crystal & symmetry & method & result \\
\hline
Pd3SbAs & C2/m & r2SCAN meta-GGA & EFG Vzz (Sb) -7.21 ×10²¹ V/m²; EFG asymmetry (Sb) 0.64; abs(CQ) for Sb 94.6 MHz; Sb NQR frequency ν_NQR (highest line) 26.6 MHz; EFG Vzz (As) -10.2 ×10²¹ V/m²; EFG asymmetry (As) 0.20 \\
In5Pd2Sr & Immm & r2SCAN meta-GGA & EFG Vzz (Sr) 5.03 ×10²¹ V/m²; EFG asymmetry (Sr) 0.11; abs(CQ) for Sr 37.1 MHz; Sr NQR frequency ν_NQR (highest line) 6.18 MHz \\
Rh3HfY2 & P-3m1 & r2SCAN meta-GGA & EFG Vzz (Y) -0.17 ×10²¹ V/m²; EFG asymmetry (Y) 0.00; EFG Vzz (Hf) 3.74 ×10²¹ V/m²; EFG asymmetry (Hf) 0.00; abs(CQ) for Hf 305 MHz; Hf NQR frequency ν_NQR (highest line) 65.4 MHz \\
Cu3Y7 & P6_3mc & r2SCAN meta-GGA & EFG Vzz (Cu) 7.37 ×10²¹ V/m²; EFG asymmetry (Cu) 0.29; abs(CQ) for Cu 39.2 MHz; Cu NQR frequency ν_NQR (highest line) 19.9 MHz \\
Na8Sb2Po & Immm & r2SCAN+rVV10 & EFG Vzz (Sb) -5.13 ×10²¹ V/m²; EFG asymmetry (Sb) 0.37; abs(CQ) for Sb 67.3 MHz; Sb NQR frequency ν_NQR (highest line) 19.7 MHz; EFG Vzz (Po) 16.4 ×10²¹ V/m²; EFG asymmetry (Po) 0.41 \\
AuRuSc2 & P4/mmm & r2SCAN meta-GGA & EFG Vzz (Sc) 1.33 ×10²¹ V/m²; EFG asymmetry (Sc) 0.56; abs(CQ) for Sc 7.10 MHz; Sc NQR frequency ν_NQR (highest line) 1.47 MHz; EFG Vzz (Ru) -7.55 ×10²¹ V/m²; EFG asymmetry (Ru) 0.00 \\
LaY2Se4 & Cmcm & r2SCAN+rVV10 & EFG Vzz (La) 12.8 ×10²¹ V/m²; EFG asymmetry (La) 0.87; abs(CQ) for La 63.7 MHz; La NQR frequency ν_NQR (highest line) 12.5 MHz; EFG Vzz (Y) -1.00 ×10²¹ V/m²; EFG asymmetry (Y) 0.08 \\
Al2AgCu & Cmcm & r2SCAN meta-GGA & EFG Vzz (Cu) -0.51 ×10²¹ V/m²; EFG asymmetry (Cu) 0.31; abs(CQ) for Cu 2.69 MHz; Cu NQR frequency ν_NQR (highest line) 1.37 MHz; EFG Vzz (Ag) -2.93 ×10²¹ V/m²; EFG asymmetry (Ag) 0.96 \\
Ir2TiHfLa & I-4m2 & r2SCAN meta-GGA & EFG Vzz (La) 6.96 ×10²¹ V/m²; EFG asymmetry (La) 0.00; abs(CQ) for La 34.7 MHz; La NQR frequency ν_NQR (highest line) 7.43 MHz; EFG asymmetry (Hf) 0.00 \\
CoAgSe2 & R-3m & r2SCAN meta-GGA & EFG Vzz (Ag) -18.3 ×10²¹ V/m²; EFG asymmetry (Ag) 0.00; EFG Vzz (Co) 3.70 ×10²¹ V/m²; EFG asymmetry (Co) 0.00; abs(CQ) for Co 37.6 MHz; Co NQR frequency ν_NQR (highest line) 8.06 MHz \\
YRhAg & P63/mmc & r2SCAN meta-GGA & EFG Vzz (Y) 1.80 ×10²¹ V/m²; EFG asymmetry (Y) 0.00; EFG Vzz (Rh) 6.64 ×10²¹ V/m²; EFG asymmetry (Rh) 0.00; EFG Vzz (Ag) -2.19 ×10²¹ V/m²; EFG asymmetry (Ag) 0.00 \\
RhP3O9 & Cc & r2SCAN meta-GGA & EFG Vzz (Rh) 0.96 ×10²¹ V/m²; EFG asymmetry (Rh) 0.41 \\